According to DFT-r2SCAN, tetragonal Ga2AuSc [P4/mmm, #123] has a 4p orbital population per Ga atom (occupied states) of 2.2 and an occupied Ga 4p band center relative to the Fermi level of -3.51 eV.